With r²SCAN+DMFT at 600 K with a fixed double counting, we obtain for MnFeAl (space group P6₃/mmc, No. 194) (double counting: fixed, bands: r2scan, kelvin: 600) a relative resistivity variation (assumed scattering rate 1/τ → 0.1/τ) of 7 %, a S²σ (paramagnetic, DMFT, T = 600 K) of 0.7 μW/(cm K²) and an electronic contribution to the thermal conductivity at 600 K (DMFT) of 9.4 W m⁻¹ K⁻¹. With r²SCAN+DMFT at 600 K with J = 1 eV and a fixed double counting, we obtain for Fe3Rh2Ir3 (space group P4/mmm) (j: 1.0, double counting: fixed, bands: r2scan, kelvin: 600) a relative resistivity variation (assumed scattering rate 1/τ → 0.1/τ) of 30 %, a S²σ (paramagnetic, DMFT, T = 600 K) of 0.0 μW/(cm K²) and a κ_e(600 K) from paramagnetic DMFT of 42.7 W m⁻¹ K⁻¹.